Simulation summary

According to r2SCAN, monoclinic CeDy2TmN4 [P2/m, #10] has a net moment μ_net not counting the 4f electrons of Dy and Tm of 0.50 μB per formula unit, a M excluding Dy 4f and Tm 4f contributions of 0.049 T and a spin polarisation at the Fermi energy (%) without Dy and Tm 4f moments of 70. According to r2SCAN+rVV10, P63/mmc CuScO2(11-20) on P-4m2 AlGaAs2(001) [zincblende (100)] has a shortest distance across the interface of 1.94 Å. At the r2SCAN+U level, orthorhombic Ba4Y2Cu5PdO14 [Pmmm, #47] shows a ΔEf of -2.1 eV/atom. At the HSE06 level, the boron-sulfur pair (B(C)–S(C)) in cubic C [Fd-3m, #227] shows a transition level ε(+1/0) measured from the VBM of 3.80 eV, a transition level ε(+1/0) measured down from the CBM of 1.51 eV, a transition level ε(0/−1) measured from the VBM of 4.80 eV and a transition level ε(0/−1) measured down from the CBM of 0.50 eV. According to r2SCAN, trigonal NaLiIrCl6 [P-31c, #163] has an E_coh (SOC) of 3.14 eV/atom. According to r2SCAN, tetragonal CaLaRu2Si2 [P4mm, #99] has a La NQCC (absolute value) of 27.6 MHz, a highest NQR transition frequency for La of 5.92 MHz, an electric field gradient Vzz at Ru of 7.09 ×10²¹ V/m², a Ru quadrupolar asymmetry parameter ηQ of 0.35, a Ru NQCC (absolute value) of 78.8 MHz and a highest NQR transition frequency for Ru of 23.1 MHz. At the HSE06 level, monoclinic AuAlSe2 [C2/m, #12] shows a G_VRH of 23.84 GPa, an E_Hill of 64.03 GPa, a ν (Hill average) of 0.343, a longitudinal sound speed in the polycrystalline material of 3.802 km s⁻¹, a transverse wave speed cT in a polycrystalline solid of 1.859 km s⁻¹ and a Debye temperature derived from elastic moduli of 218.7 K. At the r2SCAN level, the neutral arsenic vacancy (site 1 of 2) in trigonal Al3PAsSb [P3m1, #156] (48-atom host supercell, chemical potentials taken from the elemental phases) (remark: doubtful) shows an E_f of 4.4 eV. According to r2SCAN, MgZn4Se5 [P3m1] (at 300 K) has a frequency at 50% cumulative lattice thermal conductivity for 100 nm grains of 65 cm^-1 and a frequency at 90% cumulative lattice thermal conductivity for 100 nm grains of 119 cm^-1. According to r2SCAN, orthorhombic V12RhPt3 [Pmmm, #47] has a ρλ along the worst axis of 18.3 ×10⁻¹⁶ Ω m². According to r2SCAN+U, tetragonal MnTaWO6 [P4_2nm, #102] (at T = 600 K) has a size of cubic forces relative to harmonic forces in per cent for classical thermal motion of 21, a % of heat-carrying phonon scattering from 4ph processes of 13 and a wave-like tunneling share of κL in percent of 22. According to r2SCAN+rVV10, the (111) surface of In4Sb3P [P-43m] (remark: may be polar) has a surface formation energy of 0.7 J/m².